Simulation summary

* NbMg3Rb2F12 (R-3m): r²SCAN E_above_hull 59 meV/atom, cohesive energy of the solid 4.81 eV atom⁻¹, crystallographic density Dx 3.36 g/cc
* RbLi3Te2 (C2/m): r2SCAN+rVV10 E_above_hull 39 meV/atom, cohesive energy of the solid 2.96 eV atom⁻¹, crystallographic density Dx 3.55 g/cc, spin-orbit-corrected formation energy per atom -1.170 eV atom⁻¹